Simulation summary

| crystal | space group | method | result |
|---|---|---|---|
| tetragonal Ca2Co3As4 | P-4m2 | r2SCAN meta-GGA | energy above hull 56 meV/atom; cohesive energy 3.92 eV/atom; states at Fermi level 0.49 per eV per atom; unenhanced Sommerfeld coefficient 10.44 mJ/(mol K²); density 5.88 g/cm³ |
| orthorhombic Ti6CrCo5 | Cmmm | r2SCAN meta-GGA | energy above hull 20 meV/atom; cohesive energy 4.92 eV/atom; states at Fermi level 0.48 per eV per atom; unenhanced Sommerfeld coefficient 13.4 mJ/(mol K²); density 6.60 g/cm³ |
| tetragonal ZrCo2Pd | P4/mmm | r2SCAN meta-GGA | energy above hull 165 meV/atom; cohesive energy 5.07 eV/atom; states at Fermi level 0.52 per eV per atom; unenhanced Sommerfeld coefficient 4.92 mJ/(mol K²); density 9.22 g/cm³ |
| hexagonal TiCoGa | P-62m | r2SCAN meta-GGA | energy above hull 47 meV/atom; cohesive energy 4.55 eV/atom; states at Fermi level 0.51 per eV per atom; unenhanced Sommerfeld coefficient 3.57 mJ/(mol K²); density 7.27 g/cm³ |
| orthorhombic ScUTe3 | Cmcm | r2SCAN+rVV10 | energy above hull 0.0 meV/atom; cohesive energy 4.83 eV/atom; states at Fermi level 0.14 per eV per atom; unenhanced Sommerfeld coefficient 1.70 mJ/(mol K²); density 7.39 g/cm³; formation energy with spin-orbit coupling -1.255 eV/atom |
| monoclinic Sc4PTe2Se | P2/m | r2SCAN meta-GGA | energy above hull 26 meV/atom; cohesive energy 4.91 eV/atom; states at Fermi level 0.49 per eV per atom; unenhanced Sommerfeld coefficient 9.12 mJ/(mol K²); density 5.05 g/cm³; formation energy with spin-orbit coupling -1.582 eV/atom |
| monoclinic V2RuIr | P21/m | r2SCAN meta-GGA | energy above hull 19 meV/atom; cohesive energy 6.14 eV/atom; states at Fermi level 0.59 per eV per atom; unenhanced Sommerfeld coefficient 5.60 mJ/(mol K²); density 12.08 g/cm³; formation energy with spin-orbit coupling -0.453 eV/atom |
| MnPSe4 | C2/m | r2SCAN+rVV10 | energy above hull 74 meV/atom; cohesive energy 3.32 eV/atom; states at Fermi level 0.24 per eV per atom; unenhanced Sommerfeld coefficient 3.42 mJ/(mol K²); density 5.23 g/cm³ |
| monoclinic ordered Mg0.5Zn0.5AgGa | P21/m | r2SCAN meta-GGA | energy above hull 83 meV/atom; cohesive energy 2.45 eV/atom; states at Fermi level 0.24 per eV per atom; unenhanced Sommerfeld coefficient 1.71 mJ/(mol K²); density 6.75 g/cm³ |
| tetragonal Sr2Pd4PtBi3 | P-4m2 | r2SCAN meta-GGA | energy above hull 78 meV/atom; cohesive energy 3.81 eV/atom; states at Fermi level 0.54 per eV per atom; unenhanced Sommerfeld coefficient 12.6 mJ/(mol K²); density 9.92 g/cm³; formation energy with spin-orbit coupling -0.509 eV/atom |
| orthorhombic LaRh3BP | Cmcm | r2SCAN meta-GGA | energy above hull 79 meV/atom; cohesive energy 5.86 eV/atom; states at Fermi level 0.32 per eV per atom; unenhanced Sommerfeld coefficient 4.50 mJ/(mol K²); density 8.30 g/cm³ |
| monoclinic Hf3Pd4Sb4 | Pm | r2SCAN meta-GGA | energy above hull 108 meV/atom; cohesive energy 4.80 eV/atom; states at Fermi level 0.14 per eV per atom; unenhanced Sommerfeld coefficient 3.5 mJ/(mol K²); density 10.55 g/cm³; formation energy with spin-orbit coupling -0.639 eV/atom |